Simulation summary

WMoP2F2 (P-6m2); PBE+D3(BJ); computed energy gap: 0.00 eV
Li₅AgAs₂ (No. 59); HSE06 hybrid DFT; computed energy gap: 0.52 eV
NaCl-type RbBr, P = 3 GPa; HSE06@PBE; computed energy gap: 5.88 eV [measured: RbBr (rocksalt, Fm-3m) at ambient pressure: band gap = 7.4 eV]
CsNpO₄ (No. 63); DFT (PBE); computed energy gap: 1.05 eV
Si₃C₅ (No. 215); HSE06@PBE; computed energy gap: 2.28 eV
BaMgSiS₄ (No. 40); HSE06 hybrid DFT; computed energy gap: 4.36 eV
V₃O₇ (No. 11); r²SCAN+U; computed energy gap: 0.82 eV
dolomite-type SrB2SnO6 (R-3); DFT (PBEsol); computed energy gap: 3.82 eV
ScHf₂Ti₅N₈ (No. 139); DFT (PBEsol); computed energy gap: 0.00 eV
RbZnIn₂P₃ (No. 156); HSE06 hybrid DFT; computed energy gap: 1.53 eV
orthorhombic CdP₂; HSE06 hybrid DFT; computed energy gap: 2.12 eV [measured: CdP2 (phase not stated): band gap = 2.02 eV]
K₃Bi₃O₈ (No. 6); r²SCAN+D3; computed energy gap: 1.68 eV